Simulation summary

According to r2SCAN meta-GGA, iridium ditelluride (IrTe₂) (space group P3̄m1, No. 164) has a r2SCAN resistivity of a square wire of width 8 nm at 300 K of 53.1 uOhm cm.